First-principles data

With HSE06+SOC, we obtain for BaAs2P (C2/m, No. 12) a thermoelectric power of the undoped crystal along its lowest-resistivity direction at 600 K of -105 μV K⁻¹, a thermoelectric power of the undoped crystal along its lowest-resistivity direction at 900 K of -148 μV K⁻¹, an undoped Seebeck coefficient along the second-best conducting direction at 600 K of -448 μV K⁻¹, an undoped Seebeck coefficient along the second-best conducting direction at 900 K of -326 μV K⁻¹, a thermoelectric power of the undoped crystal along its least conducting principal axis at 600 K of 83 μV K⁻¹ and a thermoelectric power of the undoped crystal along its least conducting principal axis at 900 K of -48 μV K⁻¹.
With r2SCAN+SOC, we obtain for Ca2Ga2Se2S3 (P-3m1, No. 164) an intrinsic S at 900 K of -582 μV K⁻¹.
Calculations on CdGeAsP (I212121, No. 24) with r2SCAN+SOC (remark: The undoped crystal's own electrons and holes change the coefficient by 10 μV/K or more up to 10¹⁸ per cm³ at 900 K, and the second set's often at heavier doping and lower temperature too. Those values hang on the gap, and on giving electrons and holes the same relaxation time. r2SCAN usually makes a gap too narrow. HSE06 gives these bands a gap of 1.07 eV) yield a Sa (undoped, 600 K) of -376 μV K⁻¹, a Sa (undoped, 900 K) of -250 μV K⁻¹, a thermoelectric power of the undoped crystal parallel to the b axis at 600 K of -393 μV K⁻¹, a thermoelectric power of the undoped crystal parallel to the b axis at 900 K of -258 μV K⁻¹, a Seebeck coefficient Sc of the undoped material at 600 K of -370 μV K⁻¹ and a Seebeck coefficient Sc of the undoped material at 900 K of -254 μV K⁻¹.
Calculations on ordered ZnSe0.8S0.2 (P3m1, No. 156) with r2SCAN+SOC yield a Sa (undoped, 900 K) of -675 μV K⁻¹.
Calculations on FeAl3 (P42/mnm, No. 136) with r2SCAN+SOC (remark: The undoped crystal's own electrons and holes change the coefficient by 10 μV/K or more up to 10¹⁸ per cm³ at 300 K, up to 10¹⁹ at 600 K and up to 10²⁰ at 900 K, and the second set's often at heavier doping and lower temperature too. Those values hang on the gap, and on giving electrons and holes the same relaxation time. HSE06 gives these bands a gap of 0.65 eV) yield a Sa (undoped, 300 K) of 163 μV K⁻¹, a Sa (undoped, 600 K) of 122 μV K⁻¹, a Sa (undoped, 900 K) of 85 μV K⁻¹, a Seebeck coefficient Sc of the undoped material at 300 K of 198 μV K⁻¹, a Seebeck coefficient Sc of the undoped material at 600 K of 128 μV K⁻¹ and a Seebeck coefficient Sc of the undoped material at 900 K of 89 μV K⁻¹.
Calculations on Hg3BeTe4 (I-42m, No. 121) with HSE06+SOC yield a Sa (undoped, 300 K) of -754 μV K⁻¹, a Sa (undoped, 600 K) of -389 μV K⁻¹, a Sa (undoped, 900 K) of -259 μV K⁻¹, a Seebeck coefficient Sc of the undoped material at 300 K of -747 μV K⁻¹, a Seebeck coefficient Sc of the undoped material at 600 K of -344 μV K⁻¹ and a Seebeck coefficient Sc of the undoped material at 900 K of -217 μV K⁻¹.
With r2SCAN+SOC, we obtain for CoTaTe2 (P3m1) (remark: The undoped crystal's own electrons and holes change the coefficient by 10 μV/K or more up to 10¹⁹ per cm³ at 600 K and up to 10²⁰ at 900 K, and the second set's often at heavier doping and lower temperature too. Those values hang on the gap, and on giving electrons and holes the same relaxation time. r2SCAN usually makes a gap too narrow. HSE06 gives these bands a gap of 0.70 eV) an intrinsic S at 300 K of -108 μV K⁻¹, an intrinsic S at 600 K of 2 μV K⁻¹ and an intrinsic S at 900 K of 21 μV K⁻¹.
Calculations on 2H-MoS2 with HSE06+SOC yield a Sa (undoped, 900 K) of -140 μV K⁻¹.
Calculations on Ca3InP3 (Pnma) with HSE06+SOC yield an intrinsic S at 900 K of -433 μV K⁻¹.
Calculations on CdSbP (C2, No. 5) with HSE06+SOC yield a thermoelectric power of the undoped crystal along its lowest-resistivity direction at 600 K of 411 μV K⁻¹, a thermoelectric power of the undoped crystal along its lowest-resistivity direction at 900 K of 228 μV K⁻¹, an undoped Seebeck coefficient along the second-best conducting direction at 600 K of -330 μV K⁻¹, an undoped Seebeck coefficient along the second-best conducting direction at 900 K of -199 μV K⁻¹, a thermoelectric power of the undoped crystal along its least conducting principal axis at 600 K of -632 μV K⁻¹ and a thermoelectric power of the undoped crystal along its least conducting principal axis at 900 K of -435 μV K⁻¹.
With r2SCAN+SOC, we obtain for SiAsTe3 (R-3) (remark: The undoped crystal's own electrons and holes change the coefficient by 10 μV/K or more up to 10¹⁸ per cm³ at 600 K and up to 10¹⁹ at 900 K, and the second set's often at heavier doping and lower temperature too. Those values hang on the gap, and on giving electrons and holes the same relaxation time. r2SCAN usually makes a gap too narrow. HSE06 gives these bands a gap of 0.89 eV) a Sa (undoped, 600 K) of -312 μV K⁻¹, a Sa (undoped, 900 K) of -115 μV K⁻¹, a Seebeck coefficient Sc of the undoped material at 600 K of -3 μV K⁻¹ and a Seebeck coefficient Sc of the undoped material at 900 K of 31 μV K⁻¹.
With HSE06+SOC, we obtain for BaAuScSe3 (P21/m, No. 11) an intrinsic S at 600 K of -82 μV K⁻¹ and an intrinsic S at 900 K of -100 μV K⁻¹.
With r2SCAN+SOC, we obtain for wurtzite GaAs (P63mc) (remark: The undoped crystal's own electrons and holes change the coefficient by 10 μV/K or more up to 10¹⁸ per cm³ at 900 K, and the second set's often at heavier doping and lower temperature too. Those values hang on the gap, and on giving electrons and holes the same relaxation time. r2SCAN usually makes a gap too narrow. HSE06 gives these bands a gap of 1.23 eV) an intrinsic S at 600 K of -590 μV K⁻¹ and an intrinsic S at 900 K of -421 μV K⁻¹.
Calculations on SnSb2Te4 (R-3m, No. 166) with r2SCAN+SOC (remark: The undoped crystal's own electrons and holes change the coefficient by 10 μV/K or more up to 10¹⁸ per cm³ at 300 K, up to 10¹⁹ at 600 K and up to 10²⁰ at 900 K, and the second set's often at heavier doping and lower temperature too. Those values hang on the gap, and on giving electrons and holes the same relaxation time. r2SCAN usually makes a gap too narrow. HSE06 gives these bands a gap of 0.12 eV) yield an intrinsic S at 600 K of 106 μV K⁻¹ and an intrinsic S at 900 K of 86 μV K⁻¹.
With HSE06+SOC, we obtain for ordered SnSe0.25S0.75 (Pm, No. 6) a thermoelectric power of the undoped crystal along its lowest-resistivity direction at 600 K of -27 μV K⁻¹, a thermoelectric power of the undoped crystal along its lowest-resistivity direction at 900 K of 41 μV K⁻¹, an undoped Seebeck coefficient along the second-best conducting direction at 600 K of -381 μV K⁻¹, an undoped Seebeck coefficient along the second-best conducting direction at 900 K of -281 μV K⁻¹, a thermoelectric power of the undoped crystal along its least conducting principal axis at 600 K of -964 μV K⁻¹ and a thermoelectric power of the undoped crystal along its least conducting principal axis at 900 K of -735 μV K⁻¹.
Calculations on Bi2SeS2 (Immm, No. 71) with HSE06+SOC yield an intrinsic S at 300 K of 39 μV K⁻¹, an intrinsic S at 600 K of -21 μV K⁻¹ and an intrinsic S at 900 K of -57 μV K⁻¹.
Calculations on AgSbTeO6 (P-31c, No. 163) with r2SCAN+SOC (remark: The undoped crystal's own electrons and holes change the coefficient by 10 μV/K or more up to 10¹⁸ per cm³ at 600 K and up to 10²⁰ at 900 K, and the second set's often at heavier doping and lower temperature too. Those values, of which some even have their sign reversed, hang on the gap, and on giving electrons and holes the same relaxation time. r2SCAN usually makes a gap too narrow. HSE06 gives these bands a gap of 1.85 eV) yield a Sa (undoped, 600 K) of -405 μV K⁻¹, a Sa (undoped, 900 K) of -287 μV K⁻¹ and a Seebeck coefficient Sc of the undoped material at 600 K of -255 μV K⁻¹.
With r2SCAN+SOC, we obtain for CaY2Te4 (P2/m, No. 10) (remark: The undoped crystal's own electrons and holes change the coefficient by 10 μV/K or more up to 10¹⁹ per cm³ at 900 K, and the second set's often at heavier doping and lower temperature too. Those values hang on the gap, and on giving electrons and holes the same relaxation time. r2SCAN usually makes a gap too narrow. HSE06 gives these bands a gap of 0.90 eV) an intrinsic S at 600 K of -102 μV K⁻¹ and an intrinsic S at 900 K of -105 μV K⁻¹.
Calculations on Sr2MgCrN4 (Pmmn) with r2SCAN+SOC (remark: The undoped crystal's own electrons and holes change the coefficient by 10 μV/K or more up to 10¹⁸ per cm³ at 900 K, and the second set's often at heavier doping and lower temperature too. Those values hang on the gap, and on giving electrons and holes the same relaxation time. r2SCAN usually makes a gap too narrow. HSE06 gives these bands a gap of 1.97 eV) yield a Sa (undoped, 600 K) of -670 μV K⁻¹, a Sa (undoped, 900 K) of -420 μV K⁻¹, a thermoelectric power of the undoped crystal parallel to the b axis at 600 K of -242 μV K⁻¹, a thermoelectric power of the undoped crystal parallel to the b axis at 900 K of -181 μV K⁻¹, a Seebeck coefficient Sc of the undoped material at 600 K of 580 μV K⁻¹ and a Seebeck coefficient Sc of the undoped material at 900 K of 464 μV K⁻¹.
With r2SCAN+SOC, we obtain for SrSn3Se4 (Pm, No. 6) (remark: The undoped crystal's own electrons and holes change the coefficient by 10 μV/K or more up to 10¹⁸ per cm³ at 900 K, and the second set's often at heavier doping and lower temperature too. Those values hang on the gap, and on giving electrons and holes the same relaxation time. r2SCAN usually makes a gap too narrow. HSE06 gives these bands a gap of 0.83 eV) a thermoelectric power of the undoped crystal along its lowest-resistivity direction at 600 K of 55 μV K⁻¹, a thermoelectric power of the undoped crystal along its lowest-resistivity direction at 900 K of 27 μV K⁻¹, an undoped Seebeck coefficient along the second-best conducting direction at 600 K of 61 μV K⁻¹, a thermoelectric power of the undoped crystal along its least conducting principal axis at 600 K of -620 μV K⁻¹ and a thermoelectric power of the undoped crystal along its least conducting principal axis at 900 K of -434 μV K⁻¹.
Calculations on Sb2Se3 (Fdd2) with HSE06+SOC yield an intrinsic S at 300 K of -61 μV K⁻¹, an intrinsic S at 600 K of -35 μV K⁻¹ and an intrinsic S at 900 K of -41 μV K⁻¹.
With r2SCAN+SOC, we obtain for PtGe2Te2Se2 (C2/m, No. 12) (remark: The undoped crystal's own electrons and holes change the coefficient by 10 μV/K or more up to 10¹⁸ per cm³ at 300 K, up to 10¹⁹ at 600 K and up to 10²⁰ at 900 K, and the second set's often at heavier doping and lower temperature too. Those values, of which some even have their sign reversed, hang on the gap, and on giving electrons and holes the same relaxation time. r2SCAN usually makes a gap too narrow. HSE06 gives these bands a gap of 0.40 eV) an intrinsic S at 300 K of -103 μV K⁻¹, an intrinsic S at 600 K of -43 μV K⁻¹ and an intrinsic S at 900 K of -25 μV K⁻¹.
With r2SCAN+SOC, we obtain for La2SnS5 (Pbam, No. 55) (remark: The undoped crystal's own electrons and holes change the coefficient by 10 μV/K or more up to 10¹⁸ per cm³ at 300 K, up to 10¹⁹ at 600 K and up to 10²⁰ at 900 K, and the second set's often at heavier doping and lower temperature too. Those values, of which some even have their sign reversed, hang on the gap, and on giving electrons and holes the same relaxation time. r2SCAN usually makes a gap too narrow. HSE06 gives these bands a gap of 0.60 eV) an intrinsic S at 300 K of -178 μV K⁻¹, an intrinsic S at 600 K of -92 μV K⁻¹ and an intrinsic S at 900 K of -75 μV K⁻¹.
With HSE06+SOC, we obtain for TiMo2Se4S2 (P3m1, No. 156) an intrinsic S at 300 K of -21 μV K⁻¹ and an intrinsic S at 900 K of 31 μV K⁻¹.
Calculations on WMo2S6 (P3m1, No. 156) with r2SCAN+SOC (remark: The undoped crystal's own electrons and holes change the coefficient by 10 μV/K or more up to 10¹⁸ per cm³ at 900 K, and the second set's often at heavier doping and lower temperature too. Those values hang on the gap, and on giving electrons and holes the same relaxation time. r2SCAN usually makes a gap too narrow. HSE06 gives these bands a gap of 1.45 eV) yield an intrinsic S at 600 K of -145 μV K⁻¹ and an intrinsic S at 900 K of -70 μV K⁻¹.
Calculations on θ-TaN (P-6m2, No. 187) with HSE06+SOC yield an intrinsic S at 300 K of 2 μV K⁻¹, an intrinsic S at 600 K of 30 μV K⁻¹ and an intrinsic S at 900 K of 51 μV K⁻¹.
Calculations on CaAgBi (P63mc, No. 186) with HSE06+SOC yield a Sa (undoped, 300 K) of -58 μV K⁻¹, a Sa (undoped, 600 K) of -78 μV K⁻¹, a Sa (undoped, 900 K) of -91 μV K⁻¹, a Seebeck coefficient Sc of the undoped material at 300 K of -12 μV K⁻¹, a Seebeck coefficient Sc of the undoped material at 600 K of -3 μV K⁻¹ and a Seebeck coefficient Sc of the undoped material at 900 K of 1 μV K⁻¹.
With r2SCAN+SOC, we obtain for AgZn3InS5 (P1) a thermoelectric power of the undoped crystal along its lowest-resistivity direction at 900 K of -799 μV K⁻¹, an undoped Seebeck coefficient along the second-best conducting direction at 900 K of -701 μV K⁻¹ and a thermoelectric power of the undoped crystal along its least conducting principal axis at 900 K of -902 μV K⁻¹.
Calculations on Cd2P3I (C2/c) with HSE06+SOC yield an intrinsic S at 900 K of -558 μV K⁻¹.
Calculations on Hf2TiNi2Pd2As4 (Pm, No. 6) with r2SCAN+SOC (remark: The undoped crystal's own electrons and holes change the coefficient by 10 μV/K or more up to 10²⁰ per cm³ at 300 K, up to 10²¹ at 600 K and up to 10²¹ at 900 K, and the second set's often at heavier doping and lower temperature too. Those values, of which some even have their sign reversed, hang on the overlap, and on giving electrons and holes the same relaxation time. r2SCAN can close a real gap. HSE06 gives these bands no gap) yield an intrinsic S at 300 K of 0 μV K⁻¹, an intrinsic S at 600 K of 0 μV K⁻¹ and an intrinsic S at 900 K of -3 μV K⁻¹.
Calculations on Ag5AuF6 (C2/m) with r2SCAN+SOC (remark: The undoped crystal's own electrons and holes change the coefficient by 10 μV/K or more up to 10¹⁸ per cm³ at 600 K and up to 10²⁰ at 900 K, and the second set's often at heavier doping and lower temperature too. Those values, of which some even have their sign reversed, hang on the gap, and on giving electrons and holes the same relaxation time. r2SCAN usually makes a gap too narrow. HSE06 gives these bands a gap of 1.76 eV) yield an intrinsic S at 600 K of -268 μV K⁻¹ and an intrinsic S at 900 K of -252 μV K⁻¹.
Calculations on SrLa4ON4 (I4/m, No. 87) with r2SCAN+SOC (remark: The undoped crystal's own electrons and holes change the coefficient by 10 μV/K or more up to 10¹⁸ per cm³ at 600 K and up to 10¹⁹ at 900 K, and the second set's often at heavier doping and lower temperature too. Those values, of which some even have their sign reversed, hang on the gap, and on giving electrons and holes the same relaxation time. r2SCAN usually makes a gap too narrow. HSE06 gives these bands a gap of 1.31 eV) yield a Sa (undoped, 600 K) of -658 μV K⁻¹, a Sa (undoped, 900 K) of -477 μV K⁻¹, a Seebeck coefficient Sc of the undoped material at 600 K of 78 μV K⁻¹ and a Seebeck coefficient Sc of the undoped material at 900 K of 41 μV K⁻¹.